Calculated properties

## tetragonal Hg4S2SeTe (space group No. 115)
DFT (PBEsol) results
conventional cell volume: 227.0 Å³
number of formula units Z: 1

## monoclinic tungsten molybdenum telluride (WMo2Te6) (space group No. 12)
r2SCAN+rVV10 results
conventional cell volume (18 atoms): 465.2 Å³

## VMoSi (space group P-62m)
DFT (r2SCAN) results
cell volume (9 atoms): 123.1 Å³
volume per atom: 13.68 Å³

## monoclinic intermetallic Ba4Au3 (space group No. 12)
DFT (r2SCAN) results
unit cell volume (Z = 2): 593.2 Å³

## trigonal SrTl2Sb4Si4O20 (space group No. 162)
rev-vdW-DF2 results
cell volume: 492.9 Å³
number of atoms in the cell: 31

## trigonal TiP2O6F2 (space group No. 164)
SevenNet-l3i5+D3(BJ) (machine-learned potential) results
unit cell volume (Z = 1): 143.4 Å³
volume per atom: 13.03 Å³

## tetragonal mercury tin selenide (Hg2SnSe4) (space group No. 82)
DFT (r2SCAN) results
volume of the unit cell (Z = 2): 406.1 Å³

## CoAl (space group C2/m)
DFT (PBEsol) results
volume of the unit cell (8 atoms): 93.10 Å³

## rhombohedral KCaO3H3 (space group No. 161)
r2SCAN+rVV10 results
conventional cell volume (hexagonal axes, 48 atoms): 580.8 Å³

## tetragonal neodymium iridium silicide (NdIrSi3) (space group No. 107)
SevenNet-0 (machine-learned potential) results
unit cell volume: 179.5 Å³
number of atoms in the cell: 10

## orthorhombic iron cobalt boride (Fe3CoB2) (space group No. 42)
DFT (r2SCAN) results
volume of the conventional unit cell: 216.0 Å³
number of atoms in the cell: 24

## monoclinic PtSn2S3Se3 (space group No. 8)
rVV10 results
conventional cell volume (18 atoms): 426.2 Å³
volume per atom: 23.68 Å³

## rhombohedral cadmium zinc telluride (CdZnTe2) (space group No. 160)
MACE-MPA-0+D3(BJ) (machine-learned potential) results
unit cell volume (hexagonal axes): 381.4 Å³
number of formula units Z: 3

## orthorhombic titanium niobium molybdenum sulfide (Ti2NbMoS8) (space group No. 25)
rev-vdW-DF2 results
conventional cell volume: 224.3 Å³
number of atoms in the cell: 12

## 14H-silicon carbide (space group No. 156)
GFN1-xTB (tight binding) results
cell volume: 316.0 Å³
number of formula units Z: 14

## AgHgInSe3 (space group Cm)
PET-OMat-S (machine-learned potential) results
cell volume (12 atoms): 355.7 Å³